{"formula": "In1 Ir2 Mg1", "sg": "Fm-3m", "xc": "r2SCAN meta-GGA", "unit-cell volume (16 atoms) [Å³]": 251.8, "volume per atom [Å³]": 15.74}